r2SCAN gives Ga2Cu2Sc2La (No. 166) a principal component of the electric field gradient at the gallium site of 1.75 ×10²¹ V/m², an asymmetry parameter η of the Ga EFG tensor of 0.00, a Ga quadrupolar coupling magnitude of 7.25 MHz and a highest-frequency Ga NQR line of 3.62 MHz. r2SCAN predicts that PtCoZr2 (No. 26) has a shear modulus G of 41.8 GPa, a Young's modulus E of 115 GPa, a lateral contraction ratio ν of 0.37, a D_calc of 10.2 g/cm³, a bulk modulus B of 148 GPa and a universal elastic anisotropy index of 0.82. r2SCAN predicts that ZrSrN2 (No. 166) has a temperature derivative of the energy gap at 300 K of 0.77 meV/K, a zero-point renormalization of the band gap of -66 meV, a band gap renormalization at 300 K of 132 meV, a temperature-induced bandgap shift from 0 K to 300 K of 198 meV and an average electronic dielectric constant of 9.10. r2SCAN predicts that the K3B6O10Br (31-42) surface (No. 160) has a surface formation energy of 0.76 J m⁻². PBEsol gives ZnMg5O6 (No. 115) (at 3 GPa) (remark: without LO-TO splitting) a highest-frequency Γ mode without LO–TO splitting of 723 1/cm. PBEsol gives PtPbO4 (No. 10) a lowest ω_opt(Γ) (< 0 if imaginary) of 121.7 1/cm. r2SCAN predicts that D022 Ni3Cr has a principal component of the electric field gradient at the chromium site of 1.63 ×10²¹ V/m², an asymmetry parameter η of the Cr EFG tensor of 0.00, a Cr quadrupolar coupling magnitude of 5.92 MHz and a highest-frequency Cr NQR line of 2.96 MHz. r2SCAN predicts that Mg3ZrNi4 (P4/mmm) has a product of resistivity and electron mean free path along the least favourable axis of 34.8 ×10⁻¹⁶ Ω m². r2SCAN+rVV10 gives C10H11N3O3 (No. 2) a formation enthalpy of -0.14 eV per atom. r2SCAN predicts that GaPt12Mg3 (No. 123) has a plasma frequency of 4.89 eV, a Fermi-surface rms average of v_F of 4.08 ×10⁵ m/s, a product of resistivity and mean free path of 9.12 ×10⁻¹⁶ Ω m², a min. plasma freq. of 4.04 eV, a maximum plasma energy ħω_p of 5.27 eV and a resistivity–mean free path product along the best axis of 7.95 ×10⁻¹⁶ Ω m². r2SCAN+U predicts that the inverse spinel Al2NiO4 (110) surface (No. 91) (top layer half a plane of Al, then Ni2Al2O6, from the bulk band edges) has a surface ionisation energy of 5.88 eV. r2SCAN predicts that Zn4Ir2La (No. 136) has a V/N of 17.2 Å3/atom. r2SCAN gives Y6Pd2Au (Immm) an average Bader volume per Y atom of 21.3 Å^3, an average Bader volume per Pd atom of 31.3 Å^3 and an average Bader volume per Au atom of 42.4 Å^3. r2SCAN predicts that Sc8SnGe3N2 (Amm2) has a formation enthalpy of -1.21 eV per atom. r2SCAN gives Cu_Ge in FeGe2 (No. 140) (1 in 16) a ΔE_sub of 0.35 eV. r2SCAN gives TaHf3CaBa2NaO12 (No. 1) a formation enthalpy of -3.43 eV per atom. r2SCAN gives AuMg3Ba (No. 221) a principal component of the electric field gradient at the barium site of 0.00 ×10²¹ V/m², a principal component of the electric field gradient at the magnesium site of -3.55 ×10²¹ V/m², an asymmetry parameter η of the Mg EFG tensor of 0.00, a Mg quadrupolar coupling magnitude of 17.1 MHz, a highest-frequency Mg NQR line of 5.12 MHz and a principal component of the electric field gradient at the gold site of 0.00 ×10²¹ V/m². r2SCAN+rVV10 with HSE06 band edges predicts that F-43m TiNiSn(100) on C2/m Ga2O3(100) has an E_v(TiNiSn) - E_v(Ga2O3) of 3.54 eV and an E_c(TiNiSn) - E_c(Ga2O3) of -0.03 eV. r2SCAN predicts that GeNb2O6 (No. 146) has a maximum Pockels coefficient r_max of 9.65 pm/V, a (n³r)_max of 116 pm/V and a max. EO figure of merit n³r/ε_r (ε_r parallel to the field) of 2.37 pm/V. r2SCAN gives CuPd2Co (No. 123) a logarithmic derivative of the magnetic moment with respect to volume of 0.08 and a bulk modulus B of 175 GPa. r2SCAN gives the Al20V2U (111) surface (No. 227) (top layer 3 Al, then 3 Al and U) a work function φ of 4.22 eV. r2SCAN gives NiSi (No. 12) a DOS at E_F of 0.29 per eV per atom. r2SCAN predicts that MgAu6 (P4/mmm) has an Au 5d orbital occupancy per atom of 9.8 and an occupied Au 5d band center relative to the Fermi level of -4.37 eV. r2SCAN predicts that AuNi2La (No. 51) has a principal component of the electric field gradient at the lanthanum site of -3.59 ×10²¹ V/m², an asymmetry parameter η of the La EFG tensor of 0.78, a La quadrupolar coupling magnitude of 17.9 MHz and a highest-frequency La NQR line of 3.59 MHz. r2SCAN gives CaBa2F8 (No. 8) a principal component of the electric field gradient at the barium site of 4.57 ×10²¹ V/m², an asymmetry parameter η of the Ba EFG tensor of 0.29, a Ba quadrupolar coupling magnitude of 26.1 MHz, a highest-frequency Ba NQR line of 13.2 MHz, a principal component of the electric field gradient at the calcium site of 2.45 ×10²¹ V/m² and an asymmetry parameter η of the Ca EFG tensor of 0.63. r2SCAN gives RuFeSrAs2 (No. 119) a maximum sphere-projected spin moment of 2.75 μ_B. r2SCAN gives Pd2Mg2Si (No. 15) a single-crystal elastic constant C44 of 27.2 GPa, a single-crystal elastic constant C55 of 44.7 GPa, a single-crystal elastic constant C66 of 41.1 GPa, a single-crystal elastic constant C15 of -22.5 GPa, a single-crystal elastic constant C25 of 3.1 GPa and a single-crystal elastic constant C35 of -5.6 GPa. r2SCAN predicts that Ga4Pt3ScLa2 (No. 115) has an average Bader volume per La atom of 21.9 Å^3, an average Bader volume per Sc atom of 12.2 Å^3, an average Bader volume per Pt atom of 26.5 Å^3 and an average Bader volume per Ga atom of 17.1 Å^3. r2SCAN+rVV10 gives C8H15ClN2O (No. 2) a principal component of the electric field gradient at the oxygen site of -18.9 ×10²¹ V/m², an asymmetry parameter η of the O EFG tensor of 0.89, an O quadrupolar coupling magnitude of 11.7 MHz, a highest-frequency O NQR line of 3.15 MHz, a principal component of the electric field gradient at the chlorine site of 0.55 ×10²¹ V/m² and an asymmetry parameter η of the Cl EFG tensor of 0.78. r2SCAN gives Li4SrIn8 (I4/mmm) a ⟨q_Bader⟩(Li) of 0.85 e, a ⟨q_Bader⟩(Sr) of 1.33 e and a ⟨q_Bader⟩(In) of -0.59 e. r2SCAN predicts that Re2Nd (No. 194) has a product of resistivity and electron mean free path along the least favourable axis of 16.7 ×10⁻¹⁶ Ω m². r2SCAN with HSE06 band edges gives C on Sb's site in Y3Cu3Sb4 (I-43d) a (0/−1) level relative to the valence band maximum of 0.18 eV and a (0/−1) level's depth below the conduction band minimum of 0.45 eV.